First-principles data

Fm-3m Ag(111) on Fm-3m CdF2(111), fit 2 was studied in r²SCAN+rVV10 (remark: this method failed a lab check: work of separation), where its work of separation (WoS) equals 0.734 J m⁻². Within r²SCAN+rVV10, tetragonal HfH2(112) on a hexagonal AlN(10-10) substrate, fit 2 (remark: this method failed a lab check: work of separation) is found to have a work of separation (WoS) of 3.21 J m⁻². tetragonal CaHI(001) on an orthorhombic Au2O3(110) substrate was studied in r²SCAN+rVV10, where its work of separation (WoS) equals 0.85 J m⁻², its minimum interfacial distance equals 2.30 Å and its interface dipole Δ equals -0.08 eV. Within r²SCAN+rVV10, hexagonal MoTe2(0001) on a tetragonal PtS(100) substrate is found to have a work of separation (WoS) of 0.943 J m⁻², a minimum interfacial distance of 2.66 Å and an interface dipole Δ of -0.794 eV. cubic Xe(110) on a monoclinic Al2O3(100) substrate was studied in r²SCAN+rVV10, where its work of separation (WoS) equals 0.13 J m⁻², its minimum interfacial distance equals 3.54 Å and its interface dipole Δ equals -0.12 eV. Within r²SCAN+rVV10, cubic SiGe(110) on a rhombohedral KNdS2(10-11) substrate is found to have a work of separation (WoS) of 0.855 J m⁻², a minimum interfacial distance of 2.18 Å and an interface dipole Δ of 2.12 eV. Within r²SCAN+rVV10, fcc Rh(111) on a fcc Au(111) substrate is found to have a work of separation (WoS) of 3.00 J m⁻², a minimum interfacial distance of 2.65 Å and an interfacial contact potential of 0.0731 eV. Within r²SCAN+rVV10, Fm-3m Au(110) on Fd-3m MgAl2O4(110) (remark: this method failed a lab check: work of separation) is found to have a work of separation (WoS) of 0.81 J m⁻². Within r²SCAN+rVV10, Pnma LaInO3(001) on Fd-3m Ge(110), fit 2 is found to have a work of separation (WoS) of 1.41 J m⁻², a minimum interfacial distance of 1.84 Å and an interface dipole Δ of -0.849 eV. Within r²SCAN+rVV10, cubic AgCl(110) on a tetragonal CuGaSe2(110) substrate is found to have a work of separation (WoS) of 0.811 J m⁻², a minimum interfacial distance of 2.37 Å and an interface dipole Δ of 0.260 eV. hexagonal Sc5Ge3(10-11) on a monoclinic In6S7(001) substrate was studied in r²SCAN+rVV10 (remark: this method failed a lab check: work of separation), where its work of separation (WoS) equals 2.59 J m⁻². cubic CdSe(110) on a cubic GaN(110) substrate was studied in r²SCAN+rVV10, where its work of separation (WoS) equals 1.12 J m⁻², its minimum interfacial distance equals 2.23 Å and its interface dipole Δ equals 0.00 eV.